First-principles data

r2SCAN run on ScB12 (Fm-3m), (110) surface, ending in half a plane of ScB2 over 5 B finished: mean tensile surface stress (τ_11 + τ_22)/2 = 3.5 N/m
r2SCAN+U and HSE06 run on beta-lithium iron(II) phosphate finished: highest polar LO phonon frequency = 1160 1/cm
r2SCAN+U run on Na2CuRhF8 (C2/m) finished: net magnetization = 0.2 μB/atom
r2SCAN run on stannite-type copper cobalt tin sulphide, 119Sn Mössbauer spectroscopy finished: Sn Mössbauer shift δ (w.r.t. CaSnO₃ or SnO₂) = 1.71 mm/s, quadrupole splitting ΔE_Q of Sn = -0.14 mm/s, zz component of the Sn electric-field-gradient tensor in its principal axis system = 1.71 ×10²¹ V/m², EFG asymmetry parameter η at the Sn site = 0.06
PBEsol run on cubic NbPt₇ (Fm3̄m) finished: cell volume per atom = 15 A^3/atom
r2SCAN run on monoclinic ZnInGa₄ (C2/m) finished: ρλ along the worst axis = 13.9 ×10⁻¹⁶ Ω m²
r2SCAN run on tetragonal ScCoNiP₂ (I4̄m2) finished: magnitude of e²qQ/h at the Co site = 44.0 MHz, highest ν_NQR(Co) = 9.42 MHz, zz component of the Ni electric-field-gradient tensor in its principal axis system = -1.23 ×10²¹ V/m², EFG asymmetry parameter η at the Ni site = 0.00, magnitude of e²qQ/h at the Ni site = 4.83 MHz, highest ν_NQR(Ni) = 2.41 MHz
r2SCAN+rVV10 run on monoclinic Mg₂HgTe₃ (Cc) finished: cell volume per atom = 34 A^3/atom
r2SCAN run on monoclinic Ba₆Cu₂N (P2₁/c) finished: energy above the hull (EAH) = 81 meV per atom, E_coh per atom = 2.89 eV per atom, calculated density = 4.52 g/cm³
r2SCAN+U+rVV10 run on monoclinic RbTl₂MoBr₆ (P2₁/c) finished: zz component of the Mo electric-field-gradient tensor in its principal axis system = -0.56 ×10²¹ V/m², EFG asymmetry parameter η at the Mo site = 0.39, magnitude of e²qQ/h at the Mo site = 0.298 MHz, highest ν_NQR(Mo) = 0.087 MHz
r2SCAN with HSE06 band edges run on ekanite (Ca₂ThSi₈O₂₀), lithium on the calcium site (LiCa) (remark: further charges may be stable) finished: number of singly occupied orbitals in the 0 charge state = 1, number of singly occupied orbitals in the -1 charge state = 0.00
PBEsol+DMFT run on orthorhombic AgIn₂NiBi₂ (F222) finished: maximum dynamically screened moment of a d shell in the paramagnetic state = 0.081 Bohr magnetons, maximum instantaneous local moment of a d shell = 0.975 Bohr magnetons, QP mass enhancement = 1.174